Computed values

crystal & space group & functional & highest electromechanical coupling k² in the thickness-shear mode [%] & highest transverse thin-film piezoelectric coefficient e_31,f [C/m²] & maximum piezoelectric energy-harvesting figure of merit (FOM) [GPa] \\
\hline
gold aluminum telluride AuAl5Te8 & P-42m, No. 111 & r2SCAN+rVV10 and r2SCAN & 0.4 & 0.14 & 0.2 \\